According to r²SCAN, tetragonal Ca₃Hg₂ (space group P4/mbm) has a reflectance (450 nm) of 74 %, a reflectance (550 nm) of 74 %, a reflectance (633 nm) of 76 % and a reflectance (650 nm) of 76 %.
According to r²SCAN with HSE06 band edges, H at an interstitial site in triclinic BiCuW₂O₈ (space group P1̄) has a unpaired electrons (charge +1) of 0.00, a unpaired electrons (charge 0) of 1 and a unpaired electrons (charge -1) of 0.00.
According to HSE, henmilite (Ca₂Cu[B(OH)₄]₂(OH)₄) (space group P1̄) has a computed band gap of 4.40 eV.
At the r²SCAN+U level, the tetragonal Mg₂VO₄ (0 0 1) surface (space group I4₁/amd) (terminated by half a layer of Mg₂O₄, with V and Mg₂O₄ beneath) shows a moment within spheres of topmost atoms (V) of 0.01 μB.